* ZnN (space group F$\bar{4}$3m): SCAN volume of the conventional unit cell (8 atoms) 92.64 Å³
* MnNi$_9$Ga$_2$ (space group P4/mmm): DFT-r2SCAN unit cell volume (12 atoms) 133.3 Å³
* HfTaSi$_3$C$_5$ (space group Cm): DFT-PBEsol unit-cell volume 240.3 Å³, number of formula units Z 2
* Zr$_3$VRu$_4$ (space group P4/mmm): DFT-r2SCAN unit cell volume 131.0 Å³, number of formula units Z 1